Simulation summary

At the r2SCAN+rVV10 level, TeSe (Pmmn) shows an average volume of tellurium atoms by Bader partitioning of 35.9 Å^3 and an average volume of selenium atoms by Bader partitioning of 31.7 Å^3.
At the r2SCAN meta-GGA level, V6CrSn (Pm-3) shows an average volume of vanadium atoms by Bader partitioning of 12.7 Å^3, an average volume of chromium atoms by Bader partitioning of 15.4 Å^3 and an average volume of tin atoms by Bader partitioning of 21.4 Å^3.
At the r2SCAN meta-GGA level, Hf<sub>4</sub>Ir<sub>3</sub>Ru (I4/mmm) shows an average volume of hafnium atoms by Bader partitioning of 12.5 Å^3, an average volume of ruthenium atoms by Bader partitioning of 19.6 Å^3 and an average volume of iridium atoms by Bader partitioning of 23.2 Å^3.
According to r2SCAN meta-GGA, Ba<sub>2</sub>Ga<sub>3</sub>GePd<sub>4</sub> (P-4m2) has an average volume of barium atoms by Bader partitioning of 24.8 Å^3, an average volume of palladium atoms by Bader partitioning of 22.7 Å^3, an average volume of gallium atoms by Bader partitioning of 17.4 Å^3 and an average volume of germanium atoms by Bader partitioning of 19.7 Å^3.
At the r2SCAN meta-GGA level, Al<sub>2</sub>SrZn<sub>3</sub> (P6/mmm) shows an average volume of strontium atoms by Bader partitioning of 19.2 Å^3, an average volume of zinc atoms by Bader partitioning of 21.8 Å^3 and an average volume of aluminum atoms by Bader partitioning of 14.6 Å^3.
At the r2SCAN meta-GGA level, YbCdTiSbO7 (Imma) shows an average volume of ytterbium atoms by Bader partitioning of 12.5 Å^3, an average volume of cadmium atoms by Bader partitioning of 14.2 Å^3, an average volume of titanium atoms by Bader partitioning of 6.7 Å^3, an average volume of antimony atoms by Bader partitioning of 8.7 Å^3 and an average volume of oxygen atoms by Bader partitioning of 12.8 Å^3.
At the r2SCAN+U level, CsNiP3O9 (R3) shows an average volume of cesium atoms by Bader partitioning of 34.7 Å^3, an average volume of nickel atoms by Bader partitioning of 8.7 Å^3, an average volume of phosphorus atoms by Bader partitioning of 3.0 Å^3 and an average volume of oxygen atoms by Bader partitioning of 16.4 Å^3.
At the r2SCAN meta-GGA level, Mg2TaNbN4 (P2/m) shows an average volume of magnesium atoms by Bader partitioning of 4.6 Å^3, an average volume of tantalum atoms by Bader partitioning of 10.2 Å^3, an average volume of niobium atoms by Bader partitioning of 10.5 Å^3 and an average volume of nitrogen atoms by Bader partitioning of 13.3 Å^3.
At the r2SCAN+rVV10 level, SrHfTe3 (C2/m) shows an average volume of strontium atoms by Bader partitioning of 20.3 Å^3, an average volume of hafnium atoms by Bader partitioning of 15.2 Å^3 and an average volume of tellurium atoms by Bader partitioning of 48.1 Å^3.
According to r2SCAN+rVV10, AuCoTe<sub>4</sub> (C2/m) has an average volume of cobalt atoms by Bader partitioning of 12.4 Å^3, an average volume of gold atoms by Bader partitioning of 22.9 Å^3 and an average volume of tellurium atoms by Bader partitioning of 27.8 Å^3.
At the r2SCAN meta-GGA level, Pd5PtAl2 (Pbam) shows an average volume of palladium atoms by Bader partitioning of 16.6 Å^3, an average volume of platinum atoms by Bader partitioning of 19.9 Å^3 and an average volume of aluminum atoms by Bader partitioning of 6.8 Å^3.
At the r2SCAN+rVV10 level, ClH<sub>6</sub>N<sub>2</sub>Zn (C2/c) shows an average volume of zinc atoms by Bader partitioning of 20.0 Å^3, an average volume of nitrogen atoms by Bader partitioning of 15.6 Å^3, an average volume of hydrogen atoms by Bader partitioning of 3.2 Å^3 and an average volume of chlorine atoms by Bader partitioning of 31.7 Å^3.
According to r2SCAN meta-GGA, CeOs2 (Fd-3m) has an average volume of cerium atoms by Bader partitioning of 17.5 Å^3 and an average volume of osmium atoms by Bader partitioning of 18.6 Å^3.
According to r2SCAN+rVV10, AcKS<sub>4</sub>Sr<sub>2</sub> (P2/m) has an average volume of potassium atoms by Bader partitioning of 19.4 Å^3, an average volume of strontium atoms by Bader partitioning of 19.2 Å^3, an average volume of actinium atoms by Bader partitioning of 25.4 Å^3 and an average volume of sulfur atoms by Bader partitioning of 36.0 Å^3.
At the r2SCAN meta-GGA level, B<sub>6</sub>Ta<sub>3</sub>V<sub>2</sub> (Cmmm) shows an average volume of tantalum atoms by Bader partitioning of 12.1 Å^3, an average volume of vanadium atoms by Bader partitioning of 9.3 Å^3 and an average volume of boron atoms by Bader partitioning of 9.0 Å^3.
At the r2SCAN meta-GGA level, Ba<sub>5</sub>Ca<sub>12</sub>Sr<sub>2</sub> (P-1) shows an average volume of barium atoms by Bader partitioning of 47.4 Å^3, an average volume of strontium atoms by Bader partitioning of 37.2 Å^3 and an average volume of calcium atoms by Bader partitioning of 54.4 Å^3.
According to r2SCAN meta-GGA, CuSnY<sub>2</sub> (Amm2) has an average volume of yttrium atoms by Bader partitioning of 18.0 Å^3, an average volume of copper atoms by Bader partitioning of 28.3 Å^3 and an average volume of tin atoms by Bader partitioning of 36.0 Å^3.
According to r2SCAN+U, MgFeV(P2O7)2 (P1) has an average volume of magnesium atoms by Bader partitioning of 5.5 Å^3, an average volume of iron atoms by Bader partitioning of 7.7 Å^3, an average volume of vanadium atoms by Bader partitioning of 8.1 Å^3, an average volume of phosphorus atoms by Bader partitioning of 2.8 Å^3 and an average volume of oxygen atoms by Bader partitioning of 15.8 Å^3.
At the r2SCAN+rVV10 level, Br<sub>6</sub>LiPaRb (P-31c) shows an average volume of rubidium atoms by Bader partitioning of 29.4 Å^3, an average volume of lithium atoms by Bader partitioning of 4.0 Å^3, an average volume of protactinium atoms by Bader partitioning of 20.8 Å^3 and an average volume of bromine atoms by Bader partitioning of 42.6 Å^3.
According to r2SCAN+rVV10, BaSSe<sub>2</sub> (Cc) has an average volume of barium atoms by Bader partitioning of 29.1 Å^3, an average volume of selenium atoms by Bader partitioning of 34.4 Å^3 and an average volume of sulfur atoms by Bader partitioning of 30.1 Å^3.
According to r2SCAN meta-GGA, CaIr<sub>2</sub>N<sub>2</sub>Sr (P-4m2) has an average volume of strontium atoms by Bader partitioning of 17.5 Å^3, an average volume of calcium atoms by Bader partitioning of 12.3 Å^3, an average volume of iridium atoms by Bader partitioning of 25.4 Å^3 and an average volume of nitrogen atoms by Bader partitioning of 12.3 Å^3.
According to r2SCAN meta-GGA, Mg2Zn17 (R-3m) has an average volume of magnesium atoms by Bader partitioning of 7.2 Å^3 and an average volume of zinc atoms by Bader partitioning of 16.2 Å^3.
According to r2SCAN meta-GGA, CoGaIn<sub>2</sub>La<sub>6</sub> (R-3) has an average volume of lanthanum atoms by Bader partitioning of 28.0 Å^3, an average volume of cobalt atoms by Bader partitioning of 22.8 Å^3, an average volume of indium atoms by Bader partitioning of 35.0 Å^3 and an average volume of gallium atoms by Bader partitioning of 31.5 Å^3.
At the r2SCAN meta-GGA level, Ag<sub>3</sub>FO<sub>4</sub>Se (P-43m) shows an average volume of silver atoms by Bader partitioning of 19.3 Å^3, an average volume of selenium atoms by Bader partitioning of 8.4 Å^3, an average volume of oxygen atoms by Bader partitioning of 13.6 Å^3 and an average volume of fluorine atoms by Bader partitioning of 12.2 Å^3.
At the r2SCAN+rVV10 level, BiBr<sub>6</sub>CsIn<sub>2</sub> (R3) shows an average volume of cesium atoms by Bader partitioning of 42.9 Å^3, an average volume of bismuth atoms by Bader partitioning of 22.3 Å^3, an average volume of indium atoms by Bader partitioning of 30.7 Å^3 and an average volume of bromine atoms by Bader partitioning of 42.2 Å^3.
At the r2SCAN meta-GGA level, Mg<sub>3</sub>Ni (Pnma) shows an average volume of magnesium atoms by Bader partitioning of 8.6 Å^3 and an average volume of nickel atoms by Bader partitioning of 48.0 Å^3.
At the r2SCAN meta-GGA level, AgMn<sub>4</sub>Se<sub>8</sub>Zn (F-43m) shows an average volume of silver atoms by Bader partitioning of 22.3 Å^3, an average volume of zinc atoms by Bader partitioning of 15.4 Å^3, an average volume of manganese atoms by Bader partitioning of 11.2 Å^3 and an average volume of selenium atoms by Bader partitioning of 28.1 Å^3.
According to r2SCAN meta-GGA, AgRh<sub>2</sub>Sr<sub>6</sub> (P-31m) has an average volume of strontium atoms by Bader partitioning of 29.3 Å^3, an average volume of rhodium atoms by Bader partitioning of 53.4 Å^3 and an average volume of silver atoms by Bader partitioning of 67.8 Å^3.
According to r2SCAN meta-GGA, LaNi<sub>4</sub>P<sub>12</sub> (Im-3) has an average volume of lanthanum atoms by Bader partitioning of 18.9 Å^3, an average volume of nickel atoms by Bader partitioning of 10.7 Å^3 and an average volume of phosphorus atoms by Bader partitioning of 15.5 Å^3.
According to r2SCAN meta-GGA, Pt<sub>2</sub>RuY<sub>5</sub> (Pbam) has an average volume of yttrium atoms by Bader partitioning of 17.2 Å^3, an average volume of ruthenium atoms by Bader partitioning of 36.3 Å^3 and an average volume of platinum atoms by Bader partitioning of 36.4 Å^3.
At the r2SCAN meta-GGA level, Gd<sub>3</sub>Al<sub>4</sub>CmO<sub>12</sub> (Pm) shows an average volume of gadolinium atoms by Bader partitioning of 13.5 Å^3, an average volume of aluminum atoms by Bader partitioning of 3.1 Å^3, an average Bader volume of Cm of 15.4 Å^3 and an average volume of oxygen atoms by Bader partitioning of 11.7 Å^3.
According to r2SCAN+U, HMnO<sub>10</sub>P<sub>3</sub>Rb (C2/c) has an average volume of rubidium atoms by Bader partitioning of 28.2 Å^3, an average volume of manganese atoms by Bader partitioning of 7.7 Å^3, an average volume of hydrogen atoms by Bader partitioning of 1.1 Å^3, an average volume of phosphorus atoms by Bader partitioning of 2.9 Å^3 and an average volume of oxygen atoms by Bader partitioning of 16.8 Å^3.